Simulation summary

## In$_6$Ga$_2$Sn (space group #12)
DFT (r2SCAN) results
perceptual lightness L*: 96
color coordinate a*: 0.00
CIELAB b*: 0.00
colour coordinate C* (CIELAB): 0.00

## Sr$_2$YMg$_9$ (space group #166)
DFT (r2SCAN) results
perceptual lightness L*: 83
color coordinate a*: 1
CIELAB b*: -1
colour coordinate C* (CIELAB): 1

## SrCuSb (space group #187)
r2SCAN+rVV10 results
perceptual lightness L*: 76
color coordinate a*: -10
CIELAB b*: 8
colour coordinate C* (CIELAB): 12

## Y$_2$Si$_3$ (space group #63)
DFT (r2SCAN) results
perceptual lightness L*: 80
color coordinate a*: -1
CIELAB b*: 9
colour coordinate C* (CIELAB): 9

## ordered MgHf$_{0.5}$Zr$_{0.5}$ (space group #11)
DFT (r2SCAN) results
perceptual lightness L*: 84
color coordinate a*: -3
CIELAB b*: 2
colour coordinate C* (CIELAB): 4

## MgPd3Au2 (space group Cmmm)
DFT (r2SCAN) results
perceptual lightness L*: 81
color coordinate a*: 1
CIELAB b*: 5
colour coordinate C* (CIELAB): 5

## V$_2$W$_5$ (space group #12)
DFT (r2SCAN) results
perceptual lightness L*: 79
color coordinate a*: 2
CIELAB b*: 1
colour coordinate C* (CIELAB): 2

## SrMg2InSn2 (space group P-3m1)
DFT (r2SCAN) results
perceptual lightness L*: 85
color coordinate a*: -2
CIELAB b*: 1
colour coordinate C* (CIELAB): 2

## Ca$_2$Au$_8$Zn$_3$Ga (space group #21)
DFT (r2SCAN) results
perceptual lightness L*: 87
color coordinate a*: -1
CIELAB b*: 6
colour coordinate C* (CIELAB): 6

## Sc$_2$Ni$_2$Ge (space group #71)
DFT (r2SCAN) results
perceptual lightness L*: 75
color coordinate a*: 1
CIELAB b*: 0.00
colour coordinate C* (CIELAB): 1

## Ta$_2$AuAl (space group #47)
DFT (r2SCAN) results
perceptual lightness L*: 77
color coordinate a*: 3
CIELAB b*: -1
colour coordinate C* (CIELAB): 3

## Ba$_2$MgAu$_6$Al (space group #166)
DFT (r2SCAN) results
perceptual lightness L*: 81
color coordinate a*: -1
CIELAB b*: 0.00
colour coordinate C* (CIELAB): 1